Simulation summary

wurtzite ZnTe (P63mc), interstitial Zn, in the growth that favours it most
functional: r2SCAN+rVV10 with HSE06 band edges
defect formation energy of the +2 charge state for E_F at the valence band edge: 0.51 eV
defect formation energy of the +1 charge state for E_F at the valence band edge: 1.10 eV
defect formation energy of the 0 charge state for E_F at the valence band edge: 2.11 eV
defect formation energy of the -1 charge state for E_F at the valence band edge: 5.05 eV
defect formation energy of the -2 charge state for E_F at the valence band edge: 7.10 eV

ZnSc2O4 (Fd-3m), Al on Zn's site, in the growth that favours it most
functional: r2SCAN with HSE06 band edges
defect formation energy of the +1 charge state for E_F at the valence band edge: -2.62 eV
defect formation energy of the 0 charge state for E_F at the valence band edge: 2.24 eV

parawollastonite (CaSiO3) (P21/c), vacancy on the O sublattice (V_{O}), site 4e at 0.24 0.63 0.01, in the growth that favours it most
functional: r2SCAN with HSE06 band edges
defect formation energy of the +2 charge state for E_F at the valence band edge: -5.58 eV
defect formation energy of the +1 charge state for E_F at the valence band edge: -1.59 eV
defect formation energy of the 0 charge state for E_F at the valence band edge: 1.29 eV
defect formation energy of the -1 charge state for E_F at the valence band edge: 7.79 eV
defect formation energy of the -2 charge state for E_F at the valence band edge: 14.99 eV

CdBeS2 (I-42d), N on the S site (N_{S}), in the growth that favours it most
functional: r2SCAN with HSE06 band edges
defect formation energy of the +3 charge state for E_F at the valence band edge: 2.52 eV
defect formation energy of the +2 charge state for E_F at the valence band edge: 2.25 eV
defect formation energy of the +1 charge state for E_F at the valence band edge: 2.59 eV
defect formation energy of the 0 charge state for E_F at the valence band edge: 3.08 eV
defect formation energy of the -1 charge state for E_F at the valence band edge: 3.76 eV

Zn2SnSiP4 (I-4), Gd on the Zn site (Gd_{Zn}), site 2c at 0 0.5 0.25, in the growth that favours it most
functional: r2SCAN with HSE06 band edges
defect formation energy of the 0 charge state for E_F at the valence band edge: 2.79 eV
defect formation energy of the -1 charge state for E_F at the valence band edge: 4.58 eV
defect formation energy of the -2 charge state for E_F at the valence band edge: 7.13 eV

Sr3Ge2B6O16 (P-1), Sb on Ge's site, in the growth that favours it most
functional: r2SCAN with HSE06 band edges
defect formation energy of the -1 charge state for E_F at the valence band edge: 5.43 eV

nowackiite (Cu6Zn3As4S12), Se on the As site (Se_{As}), site 9b at 0.16 0.12 1.0, in the growth that favours it most
functional: r2SCAN with HSE06 band edges
remark: further charges may be stable
defect formation energy of the +1 charge state for E_F at the valence band edge: 1.18 eV
defect formation energy of the 0 charge state for E_F at the valence band edge: 1.54 eV
defect formation energy of the -1 charge state for E_F at the valence band edge: 2.30 eV
defect formation energy of the -2 charge state for E_F at the valence band edge: 3.68 eV
defect formation energy of the -3 charge state for E_F at the valence band edge: 4.99 eV

Ba2SrWO6 (C2/m), Dy on the Sr site (Dy_{Sr}), in the growth that favours it most
functional: r2SCAN with HSE06 band edges
remark: further charges may be stable
defect formation energy of the +1 charge state for E_F at the valence band edge: -4.02 eV

CaZnOS (P63mc), vanadium on the Zn site, in the growth that favours it most
functional: r2SCAN with HSE06 band edges
remark: further charges may be stable
defect formation energy of the +1 charge state for E_F at the valence band edge: -0.53 eV
defect formation energy of the 0 charge state for E_F at the valence band edge: 2.11 eV
defect formation energy of the -1 charge state for E_F at the valence band edge: 6.10 eV
defect formation energy of the -2 charge state for E_F at the valence band edge: 9.99 eV

K6Si2O7 (P21/c), Cl on the O site (Cl_{O}), site 4e at 0.43 0.66 0.63, in the growth that favours it most
functional: r2SCAN with HSE06 band edges
defect formation energy of the 0 charge state for E_F at the valence band edge: 2.98 eV
defect formation energy of the -1 charge state for E_F at the valence band edge: 7.37 eV

α-BaSn(PO4)2, Cl on the O site (Cl_{O}), site 4i at 0.31 0 0.88, in the growth that favours it most
functional: r2SCAN with HSE06 band edges
defect formation energy of the +1 charge state for E_F at the valence band edge: -2.08 eV
defect formation energy of the 0 charge state for E_F at the valence band edge: 2.45 eV
defect formation energy of the -1 charge state for E_F at the valence band edge: 6.46 eV

Sr2ZnO3 (Pnma), Cl on the O site (Cl_{O}), site 4c at 0.02 0.25 0.4, in the growth that favours it most
functional: r2SCAN with HSE06 band edges
defect formation energy of the +1 charge state for E_F at the valence band edge: -1.12 eV
defect formation energy of the 0 charge state for E_F at the valence band edge: 3.15 eV
defect formation energy of the -1 charge state for E_F at the valence band edge: 7.93 eV